crystal, symmetry, case, functional, average electron effective mass [m_0]
C14H8N6S2, "P-1, No. 2", -, r2SCAN+rVV10, 5.60
K2SO4, Pnma, -, r2SCAN, 0.52
BaCe2CuSe5, "I4/mcm, No. 140", -, r2SCAN+rVV10, 13.00
MgGeB2O6, C2/c, -, r2SCAN, 0.56
KNa2VBr6, "R3, No. 146", -, r2SCAN+U+rVV10, 7.70
MnInF4, "P-1, No. 2", -, r2SCAN+U, 0.96
GaNb2F11, "Ibam, No. 72", -, r2SCAN, 4.00
CdZn4S2Se3, "Imm2, No. 44", biaxially strained by -2% in the (100) plane, HSE06, 0.16